Calculated properties

Task: estimate the HSE06 + SOC result for electron transport in Cd2HgMgS4 (I-42m, #121).
Answer: thermopower S with 1e+18 carriers/cm³ at 600 K -377 μV K⁻¹, thermopower S with 1e+19 carriers/cm³ at 600 K -190 μV K⁻¹ and thermopower S with 1e+20 carriers/cm³ at 600 K -61 μV K⁻¹

Q: What does rMS-RPBEl give for SrPtZn (P4/nmm)?
A: The DOS within ~0.2 eV of EF is 0.344 states/eV per atom.

Task: estimate the r2SCAN result for PbSSe (P2/m, #10) (1 + 1 superlattice).
Answer: mean atomic volume 29.9 A^3/atom

Task: estimate the r²SCAN+rVV10 result for Ca2IOs2 (P63/mmc, #194).
Answer: nearest-neighbour spacing d(Os–Os) 2.40 Å, dNN(Ca–Os) 3.09 Å and dNN(Ca–I) 3.35 Å

Q: What does r2SCAN give for CrCo2ZnN (P4/mmm)?
A: The intensity reflection coefficient at 450 nm is 42 %, the intensity reflection coefficient at 550 nm is 47 %, the intensity reflection coefficient at 633 nm is 55 % and the intensity reflection coefficient at 650 nm is 56 %.

Task: estimate the r2SCAN result for B3Ru2 (P63/mmc, #194).
Answer: temperature coefficient of resistance (TCR) at 300 K 0.47 % per K, ρ(77 K) 0.35 μΩ·cm, lowest 8 nm nanowire resistivity among the three axes at 300 K 13 μΩ·cm, electronic mean free path λ at T = 300 K weighted by contribution to the current 31 nm, τ_Drude (300 K) 40 fs and carrier thermal conductivity at 300 K according to the Wiedemann–Franz law 140 W/(m·K)

Q: What does r²SCAN+rVV10 give for Ta5N6(10-10) on top of K(100)?
A: The separation work is 1.39 J m-2, the d_min (film–substrate) is 2.62 Å and the interfacial contact potential is 2.04 eV.

Q: What does SG4 give for Ag2ZnSnS3Te (Cm) (+3% shear strain between [100] and [010])?
A: The ΔE vs. the undeformed cell is 0.525 meV per atom and the shear stress σs is 0.230 GPa.